SrLa3V4O16 (strontium lanthanum vanadium oxide) (space group P-4m2, #115)
functional: r²SCAN
volume scaling exponent of the magnetic moment: 0.46
K: 99.0 GPa

YBrCl2 (space group C2/m)
functional: r2SCAN+rVV10
electric field gradient V_zz at Y: -1.29 ×10²¹ V/m²
asymmetry parameter η of the Y EFG tensor: 0.92
electric field gradient V_zz at Br: -9.16 ×10²¹ V/m²
asymmetry parameter η of the Br EFG tensor: 0.23
modulus of the bromine nuclear quadrupole coupling e²Qq/h: 68.4 MHz
Br NQR frequency ν_NQR (highest line): 34.5 MHz

Fe4O9P2 (space group P2_1/c, #14)
functional: r2SCAN+U and HSE06
static dielectric constant ε_0: 9.2

Au2O7Se2 (space group Pba2, #32)
functional: r2SCAN+rVV10
elastic stiffness constant C11: 73.7 GPa
elastic stiffness constant C12: 47.2 GPa
elastic stiffness constant C13: 16.0 GPa
elastic stiffness constant C22: 134 GPa
elastic stiffness constant C23: 34.6 GPa
elastic stiffness constant C33: 48.1 GPa